Calculated properties

Crystal; Space group; Method; Conduction-band effective mass [m_e]
CeAgGe; P63mc; r2SCAN; 0.85